Simulation summary

According to LDA, As2S2Se in R-3m (-0.75% biaxial strain in the (0001) plane) has a calculated band gap Eg of 0.7 eV. In experiments on unstrained As2S2Se (amorphous), the optical gap is 1.79 eV (298 K, glass; edge at 15% transmission, 0.178 cm thick (absorption about 8 cm-1), optical transmission).
At the r²SCAN level, HfFe6Ge6 in P6/mmm shows a hafnium phonon band centre of 111 cm^-1, an iron phonon band centre of 220 cm^-1 and a germanium phonon band centre of 170 cm^-1.